DFT results

| formula | symmetry | case | theory | remark | result |
|---|---|---|---|---|---|
| Bi2AsS2 | C2/m | at 300 K | r²SCAN+rVV10 | - | median group speed of heat-carrying modes in the direction of best heat conduction 1.3 km/s; median relaxation time of heat-carrying phonons along the highest-κ direction 13 ps |
| Ca3PCl3 perovskite | - | - | r²SCAN+rVV10 | - | ΔEf -2.37 eV per atom |
| Na5MnO4 | Pmn2_1 | - | r²SCAN+U and HSE06 | - | ε∞ 2.91; ionic permittivity 5.74; RI 1.71; optical birefringence 0.068; sub-gap reflectivity R 0.068; αel 12.4 Å³ per formula unit |
| Ti6MoIn5 | C2/m | - | DFT (r2SCAN) | - | avg. Bader charge (Ti) 0.95 e; avg. Bader charge (Mo) -1.19 e; avg. Bader charge (In) -0.90 e |
| Sr2PtAl | Amm2 | - | DFT (r2SCAN) | - | free-carrier plasma frequency 3.66 eV; rms band velocity at the Fermi level 4.93 ×10⁵ m/s; product of resistivity and mean free path 20.1 ×10⁻¹⁶ Ω m²; minimum plasma frequency 2.16 eV; maximum Drude plasma frequency 4.74 eV; electrical resistivity times electron mean free path (ρ·λ) for transport along the best axis 13.4 ×10⁻¹⁶ Ω m² |
| Y2In3Ga2 | Cmmm | - | DFT (r2SCAN) | - | electron occupation of the 4d subshell per yttrium atom 2.1; occupied Y 4d band center relative to the Fermi level -1.90 eV; electron occupation of the 5s subshell per indium atom 1.1; occupied In 5s band center relative to the Fermi level -5.28 eV; electron occupation of the 5p subshell per indium atom 1.9; occupied In 5p band center relative to the Fermi level -2.90 eV |
| SrAlSiN3 | P2_1 | at 300 K | DFT (r2SCAN) | - | lattice contribution to the thermal conductivity along a within one grain of size 100 nm 7.6 W m-1 K-1; lattice thermal conductivity κL of an individual 100 nm crystallite along the b axis 7.8 W m-1 K-1; single-grain lattice thermal conductivity κl (c axis, 100 nm grain) 7.2 W m-1 K-1 |
| ordered BeZnS1.75Se0.25 | P3m1 | - | DFT (PBEsol) | - | lowest q = 0 optical phonon frequency ν_opt (minus sign if imaginary) 40.09 1/cm; average electronic part of the relative permittivity 5.806; direction-averaged lattice contribution to the thermal conductivity at 300 K 23.25 W m-1 K-1; κph(300 K) perpendicular to the c axis 26.74 W m-1 K-1; c-axis phonon thermal conductivity κph at T = 300 K 16.29 W m-1 K-1; average lattice thermal conductivity of the isotopically pure crystal at 300 K 25.40 W m-1 K-1 |
| calcium hafnium oxide | R3c | - | DFT-LDA | without LO-TO splitting | highest phonon wavenumber at q = 0 (without LO–TO splitting) 820 1/cm |
| BaAu4Bi2 | I4/mmm | - | r²SCAN+rVV10 | - | free-carrier plasma frequency 5.44 eV; rms band velocity at the Fermi level 8.69 ×10⁵ m/s; product of resistivity and mean free path 15.3 ×10⁻¹⁶ Ω m²; minimum plasma frequency 5.33 eV; maximum Drude plasma frequency 5.49 eV; electrical resistivity times electron mean free path (ρ·λ) for transport along the best axis 15.2 ×10⁻¹⁶ Ω m² |
| BAsH5Br | Cmc2_1 | - | PET-OMAD-S+D3(BJ) (machine-learned potential) | - | cell volume per atom 13.4 Å^3/atom |
| BaNiAl6 | P4/mmm | - | DFT (r2SCAN) | - | Vzz(Ba) 5.00 ×10²¹ V/m²; asymmetry parameter η of the Ba EFG tensor 0.00; magnitude of the Ba quadrupole coupling constant 28.5 MHz; highest zero-field quadrupole resonance frequency of the Ba nuclei 14.3 MHz; Vzz(Ni) -0.97 ×10²¹ V/m²; asymmetry parameter η of the Ni EFG tensor 0.00 |
| LiNiBe4 | F-43m | - | DFT (r2SCAN) | - | mass density 3.19 g cm⁻³; E_compound − E_competing phases 97 meV atom⁻¹; cohesion energy 3.70 eV per atom; Fermi-level density of states 0.36 per eV per atom |
| MgP | I4/mmm | - | DFT (PBEsol) | - | lowest q = 0 optical phonon frequency ν_opt (minus sign if imaginary) 91.50 1/cm |
| orthorhombic BaSiO3(001)/monoclinic Ca3V2O8(100) heterojunction | - | - | r²SCAN+rVV10 with HSE06 band edges | - | VBM of the film relative to the substrate 0.846 eV; CBM of the film relative to the substrate 2.30 eV |
| ordered Hf2CTe0.5S0.5 | P-6m2 | - | DFT (r2SCAN) | - | electron occupation of the 5p subshell per tellurium atom 4.3; occupied Te 5p band center relative to the Fermi level -4.59 eV; electron occupation of the 3p subshell per sulfur atom 4.6; occupied S 3p band center relative to the Fermi level -5.59 eV |
| MgThN2 | R-3m | - | hybrid DFT (HSE06) | - | calculated E_gap 2.44 eV |
| platinum sesquisulfide | R-3m | - | r²SCAN+rVV10 | - | lattice vibrational free energy at 50 K 43 meV atom⁻¹; lattice vibrational free energy at 100 K 41 meV atom⁻¹; lattice vibrational free energy at 200 K 27 meV atom⁻¹; lattice vibrational free energy at 298 K 4 meV atom⁻¹; lattice vibrational free energy at 600 K -107 meV atom⁻¹; lattice vibrational free energy at 1000 K -313 meV atom⁻¹ |
| MnPdIrO6 | P-31c | - | hybrid DFT (HSE06) | - | calculated E_gap 0.00 eV |
| GeSb4Se7 | P-3m1 | - | r²SCAN+D4 | - | mass density 5.81 g cm⁻³; E_compound − E_competing phases 28 meV atom⁻¹ |
| Sr3PbS4 | P4/mmm | - | DFT (r2SCAN) | - | average electron effective mass 0.23 m0 |
| neptunium(IV) bromide | C2/m | - | r²SCAN+rVV10 | - | electron occupation of the 6d subshell per neptunium atom 2.2; electron occupation of the 5f subshell per neptunium atom 3.9; occupied Np 5f band centre relative to the VBM -0.86 eV; electron occupation of the 4p subshell per bromine atom 5.2; occupied Br 4p band centre relative to the VBM -1.89 eV |
| Ti2NiSb | P2_1/m | - | DFT (r2SCAN) | - | Vzz(Ni) -4.09 ×10²¹ V/m²; asymmetry parameter η of the Ni EFG tensor 0.70; magnitude of the Ni quadrupole coupling constant 16.0 MHz; highest zero-field quadrupole resonance frequency of the Ni nuclei 8.65 MHz; Vzz(Sb) 2.22 ×10²¹ V/m²; asymmetry parameter η of the Sb EFG tensor 0.94 |
| BaHfV2O8 | P-3m1 | - | r²SCAN+rVV10 | - | ΔEf -3.12 eV per atom |
| Ba3YPtRuO9 | C2/m | - | DFT (r2SCAN) | - | mean Ru spin moment together with the spin it induces in its surroundings 2.91 μB |
| Cs2TcOF5 | I4mm | - | DFT (r2SCAN) | - | ΔEf -2.64 eV per atom |
| Mg5Au2Sn2 | Cmce | - | DFT (r2SCAN) | - | imaginary part of the interband dielectric function at 3 eV 6.7; imaginary part of the interband dielectric function at 5 eV 2.7 |
| VCoAl2 | P4/mmm | - | DFT (r2SCAN) | - | electron occupation of the 3d subshell per vanadium atom 4.0; occupied V 3d band center relative to the Fermi level -1.60 eV; electron occupation of the 3d subshell per cobalt atom 8.1; occupied Co 3d band center relative to the Fermi level -2.03 eV; electron occupation of the 3p subshell per aluminum atom 2.3; occupied Al 3p band center relative to the Fermi level -3.98 eV |
| Ba10As4O3 | I4/mmm | - | r²SCAN+rVV10 | - | hyperbolic bandwidth 0.00 eV; interband ε2 averaged over 800–2500 nm 5.5 |
| CePd2Ge | Pnma | - | DFT (r2SCAN) | - | Ce atomic magnetic moment μ(Ce) 0.97 μB |
| NaYCo4O8 | F-43m | - | PET-OMat-S (machine-learned potential) | - | polycrystalline shear modulus in the Voigt-Reuss-Hill approximation 28.83 GPa; E_VRH 81.55 GPa; elastic stiffness constant C11 173.1 GPa; elastic stiffness constant C12 151.9 GPa; elastic stiffness constant C44 54.75 GPa; Poisson's ratio (Hill) 0.414 |
| ordered W0.75Mo0.25Te2 | P-6m2 | - | r²SCAN+rVV10 shifted to the HSE06 gap | - | refractive index at 589 nm (E ⊥ c) 4.97; refractive index nc at 589 nm 3.87 |